First-principles data

| Crystal | Space group | System | Theory | Remark | Effective mass of electrons [m_0] |
|---|---|---|---|---|---|
| ordered AlSb0.5As0.5 | Cmmm | superlattice, 1/1 stacking | EV93 | doubtful | 0.22 |
| CsBrCl2 | R-3m | - | LDA (VWN) | - | 0.84 |
| NaNbCl6 | P21/c | - | r2SCAN+rVV10 | - | 7.90 |
| Li2AgScI6 | R3 | - | r2SCAN+rVV10 | - | 4.60 |
| ordered SnS0.5Se1.5 | Pmn21 | - | r2SCAN+D3(BJ) | doubtful | 0.32 |
| Ba3BiPu2O9 | P-3m1 | - | r2SCAN | - | 27.00 |
| AgCd2InS4 | Cm | - | r2SCAN+rVV10 | - | 0.15 |
| Pb2BO3Br | P321 | - | PBEsol | - | 0.93 |
| C32H32CuN2O10 | P-1 | - | r2SCAN+rVV10 | - | 2.30 |
| CaSb2HfO6 | R3 | - | r2SCAN | doubtful | 0.71 |
| NaNbS2 | P-6m2 | -1% biaxial strain in the (0001) plane | r2SCAN+D3(BJ) | - | 0.53 |
| InGa4AlP6 | Pmm2 | +3% strain applied along the [001] axis | HSE06 | - | 0.40 |
| Pb4ZnS5 | R-3m | fixed Pb4CdS5 cell | PBEsol | doubtful: the gap is so narrow that the bands may be inverted | 0.24 |
| CsTaTeO6 | P312 | - | AM05 | - | 0.65 |
| MgNi4CoO8 | P-1 | - | r2SCAN+U | - | 0.91 |
| Cu3AgCl4 | I-42m | - | PBEsol+D3 | - | 0.24 |
| ZnCdAs4 | F222 | 1 + 1 superlattice | PBEsol | - | 0.08 |
| CaSnO3 | R-3 | -4.5% biaxial strain in the (0001) plane | GLLB-SC | - | 0.47 |
| hexagonal perovskite BaNiO3 | - | (0001) biaxial strain, ε = -2% | r2SCAN | - | 1.36 |
| YScSe3 | C2 | - | r2SCAN+rVV10 | - | 0.43 |
| KNbO3 | Amm2 | - | r2SCAN | doubtful: a reported test of magnetic order or of stability may not show what is said of it | 0.53 |
| NaLi2TlCl6 | R3 | - | r2SCAN | - | 1.40 |
| ordered Cs0.5Rb1.5PtSb2 | Amm2 | - | r2SCAN | - | 0.30 |
| RbCl2F | P4/mmm | - | SCAN | - | 0.52 |
| CaTiO3 | P4mm | - | r2SCAN | - | 0.73 |
| TlCuZrSe3 | Cmcm | - | r2SCAN | - | 0.70 |
| CsRb2Cl3 | P-3m1 | - | LDA | - | 0.39 |
| ordered NaMg0.5Zn0.5As | P-4m2 | - | HSE12s | - | 0.08 |
| Ag2Ta4O11 | R-3c | - | r2SCAN | - | 0.54 |
| Cd2AsBr | I-42d | - | r2SCAN+rVV10 | - | 0.12 |
| CsY2Ag3S5 | Cmcm | - | r2SCAN | - | 0.31 |
| Na3Ba3Sb2Bi | P-62m | +3.6% shear deformation between [11-20] and [0001] | r2SCAN | - | 0.24 |